DFT results

According to GGA-PBEsol, Hf3NbC2N2 in R-3m has a cell volume (hexagonal axes) of 275.3 Å³ and a number of atoms in the cell of 24.
At the r2SCAN meta-GGA level, NbWC in P4/nmm shows a cell volume (6 atoms) of 78.76 Å³ and a volume per atom of 13.13 Å³.